Simulation summary

## Rb2PdF2IBr (Pm)
LDA results
remark: doubtful
mean electronic relative permittivity: 3.481
long-wavelength refractive index (mean over directions): 1.866

## Ba2CaTeO6 (Fm-3m), N_O, in the growth that favours it most
r2SCAN with HSE06 band edges results
formation energy with Fermi level at valence band top (charge +1): 2.32 eV
formation energy with Fermi level at valence band top (charge 0): 3.65 eV
formation energy with Fermi level at valence band top (charge -1): 6.00 eV